Calculated properties

- sodium lithium tantalum sulfide Na5Li4Ta3S12 in P2/c: r²SCAN unit cell volume 918.2 Å³, number of atoms in the cell 48
- intermetallic Fe4Ni2AlGa in P-4m2: GGA-PBEsol unit cell volume 90.85 Å³, number of atoms in the cell 8
- potassium manganese zirconium fluoride KMnZrF7 in Cmcm: r²SCAN+U unit cell volume (40 atoms) 593.2 Å³, volume per atom 14.83 Å³
- cesium palladium bismuth antimonide CsPd2BiSb in I4mm: GGA-PBE unit cell volume (10 atoms) 319.7 Å³
- HfTi2O6 in C2: GGA-PBE unit cell volume 387.7 Å³, number of formula units Z 2, volume per atom 21.54 Å³
- lithium manganese phosphide LiMnP in P4/nmm: r²SCAN+rVV10 unit cell volume 191.3 Å³, number of atoms in the cell 12
- scheelite-type NaO4Re: AM05 unit cell volume (Z = 4) 352.5 Å³
- zinc tin antimonide ZnSnSb2 in P3m1: r²SCAN+rVV10 unit cell volume (Z = 1) 124.1 Å³
- CoNi4Sb4Te in Cmcm: r²SCAN unit cell volume 696.4 Å³, number of formula units Z 4, volume per atom 17.41 Å³
- intermetallic PrRh2Hg2Tl5 in Amm2: r²SCAN+rVV10 unit cell volume (20 atoms) 455.8 Å³
- lanthanum palladium germanide LaPd2Ge2 in I4/mmm: DFT-LDA unit cell volume 184.9 Å³, number of formula units Z 2
- RbClF in I4/mmm: HSE unit cell volume (12 atoms) 308.8 Å³, volume per atom 25.73 Å³